Computed values

MgCoMo4O8 (F-43m); DFT-r2SCAN; volume of the conventional unit cell 622.7 Å³; number of formula units Z 4
LiAuS2 (C2/m); DFT-r2SCAN; volume of the conventional unit cell 155.1 Å³; number of formula units Z 2
Zr2In2C (R-3m); DFT-PBEsol; volume of the conventional unit cell (hexagonal axes, 15 atoms) 294.2 Å³
Cd(NH3)2F2 (C2/m); r2SCAN+D4; volume of the conventional unit cell 194.0 Å³; number of formula units Z 2